First-principles data

Within r2SCAN+rVV10, from the optical spectrum, LuTe2 (P4/nmm) is found to have a plasma energy of the free electrons of 5.10 eV.